Computed values

Formula & Symmetry & Method & Conventional cell volume [Å³] & Number of formula units Z & Volume per atom [Å³] \\
\hline
PbSrHfTiO6 & F-43m & DFT-PBE & 531.2 & 4 & 13.28 \\